Simulation summary

| Crystal | Case | Method | Remark | Result |
|---|---|---|---|---|
| a-Sc0.4O0.6 | C_{i} center, mean over sites | HSE06 | this method missed its lab check; a learned potential made the glass | vertical level above valence band (charge -2 to -1) 2.34 eV; vertical level below conduction band (charge -2 to -1) 3.14 eV; vertical level above valence band (charge -3 to -2) 2.23 eV; vertical level below conduction band (charge -3 to -2) 3.26 eV; vertical level above valence band (charge -3 to -4) 4.95 eV; vertical level below conduction band (charge -3 to -4) 0.54 eV |
| a-Zr0.1667Si0.1667O0.6667 | W_{Zr} center, mean over sites | HSE06 | this method missed its lab check; a learned potential made the glass; only 3 of 6 sites gave a value | vertical level above valence band (charge 0 to -1) 5.67 eV; vertical level below conduction band (charge 0 to -1) -0.09 eV |
| a-La0.1818Si0.1818O0.6364 | Sr_{La} center, mean over sites | HSE06 | this method missed its lab check; a learned potential made the glass | vertical level above valence band (charge 0 to -1) 2.97 eV; vertical level below conduction band (charge 0 to -1) 2.91 eV |
| a-Hf0.1667Si0.1667O0.6667 | Mo_{Hf} center, mean over sites | HSE06 | this method missed its lab check; a learned potential made the glass | vertical level above valence band (charge 0 to +1) 1.54 eV; vertical level below conduction band (charge 0 to +1) 4.40 eV; vertical level above valence band (charge 0 to -1) 5.25 eV; vertical level below conduction band (charge 0 to -1) 0.68 eV; vertical level above valence band (charge -1 to 0) 2.43 eV; vertical level below conduction band (charge -1 to 0) 3.51 eV |